Simulation summary

With HSE06 with spin-orbit coupling, we obtain for Mg2NiSn (F-43m) a band gap by HSE06 with spin-orbit coupling of 0.00 eV and an inversion energy by HSE06 (negative if inverted) of -0.24 eV. Calculations on InBiSe2 (P63/mmc) with HSE06 with spin-orbit coupling yield a band gap by HSE06 with spin-orbit coupling of 0.18 eV, an inversion energy by HSE06 (negative if inverted) of -4.80 eV and a topological band gap by HSE06 of 0.00 eV.